{"compound": "Ge2SeS", "space_group": "P2_1/m, #11", "system": "As-on-Ge substitution (AsGe), Wyckoff 2e, fractional coordinates (0.11, 0.25, 0.37), defect formation energy minimized over allowed chemical potentials", "method": "r²SCAN+rVV10 with HSE06 band edges", "remark": "further charges may be stable", "formation energy with Fermi level at valence band top (charge +1) [eV]": 0.30, "formation energy with Fermi level at valence band top (charge -1) [eV]": 2.22}
{"compound": "GeTaSi2C3Sn", "space_group": "Cm", "method": "HSE12s", "remark": "without LO-TO splitting", "top optical phonon [cm-1]": 799}
{"compound": "TlBi2Te4", "space_group": "R-3m, #166", "method": "r²SCAN+rVV10", "shear modulus [GPa]": 6, "Young's modulus [GPa]": 17}
{"compound": "TmHg", "space_group": "Pm-3m, #221", "method": "r2SCAN", "vibrational free energy (50 K) [meV/atom]": 11, "vibrational free energy (100 K) [meV/atom]": 0.0, "vibrational free energy (200 K) [meV/atom]": -39, "vibrational free energy (298 K) [meV/atom]": -89, "vibrational free energy (600 K) [meV/atom]": -288, "vibrational free energy (1000 K) [meV/atom]": -612}
{"compound": "Tl2BaPtO4", "space_group": "I-4m2, #119", "method": "OFR2", "density of states within about 0.2 eV of the Fermi level [states/eV per atom]": 1.187}
{"compound": "Ho2NiB4O10", "space_group": "P2_1/c, #14", "system": "temperature: 600 K", "method": "r²SCAN+U", "lattice thermal conductivity [W/(m K)]": 5.4, "isotopically pure lattice thermal conductivity [W/(m K)]": 5.5, "lattice thermal conductivity in 100 nm grains [W/(m K)]": 3.9, "lattice thermal diffusivity [mm²/s]": 1.4, "isochoric heat capacity [MJ/(m³ K)]": 3.92, "heat capacity weighted anharmonic linewidth percent of frequency": 2.1}
{"compound": "Gd2CdSe4", "space_group": "Fd-3m, #227", "method": "HSE06", "calculated least direct gap [eV]": 1.40}
{"compound": "ZnTi(BO3)2", "space_group": "P2_1/c, #14", "system": "B vacancy (VB), under the most favorable growth conditions for the defect", "method": "r²SCAN with HSE06 band edges", "formation energy with Fermi level in mid gap [eV]": 3.16}
{"compound": "Sr2TaNbF14", "space_group": "Pm, #6", "system": "-0.75% isotropic strain within the (001) plane", "method": "r²SCANh", "calculated band gap [eV]": 6.49}
{"compound": "BaHgAsF", "space_group": "P4/nmm, #129", "system": "at 3 GPa", "method": "N12-SX", "calculated band gap [eV]": 0.00}
{"compound": "Fe2PdNi6", "space_group": "C2/m", "system": "(001) surface, 7.1 Å film", "method": "HSE06", "density of states within about 0.2 eV of the Fermi level [states/eV per atom]": 0.263, "spin polarisation near the Fermi level [%]": -8.99, "largest spin moment on one atom [μB]": 3.426}
{"compound": "La3Pt6Zn2", "space_group": "Im-3m", "method": "r2SCAN", "calculated band gap [eV]": 0.00}
{"compound": "Si0.18Sb0.19Te0.63 glass", "method": "r²SCAN+rVV10", "remark": "a learned potential made the glass", "mean Born charge (Sb) [e]": 2.63, "mean Born charge (Si) [e]": 1.80, "mean Born charge (Te) [e]": -1.34}
{"compound": "MgB4O7", "space_group": "Cmcm, #63", "method": "r2SCAN", "distance to the next valence band [eV]": 0.00}
{"compound": "amorphous C43H26B23Si8 at 2.093 g/cm³", "method": "r²SCAN+rVV10", "remark": "a learned potential made the glass; this method failed its lab check; its conductivities tend to be low", "Allen-Feldman thermal conductivity (100 K) [W/(m K)]": 0.357, "Allen-Feldman thermal conductivity (150 K) [W/(m K)]": 0.574, "Allen-Feldman thermal conductivity (200 K) [W/(m K)]": 0.756, "Allen-Feldman thermal conductivity (250 K) [W/(m K)]": 0.902, "Allen-Feldman thermal conductivity (400 K) [W/(m K)]": 1.18, "Allen-Feldman thermal conductivity (500 K) [W/(m K)]": 1.28}
{"compound": "C16H17IN2O3", "space_group": "P-1, #2", "method": "r²SCAN+rVV10", "nearest neighbours (H–N) [Å]": 1.03, "nearest neighbours (H–O) [Å]": 1.03, "nearest neighbours (C–H) [Å]": 1.08, "nearest neighbours (C–O) [Å]": 1.23, "nearest neighbours (C–N) [Å]": 1.33, "nearest neighbours (C–C) [Å]": 1.38}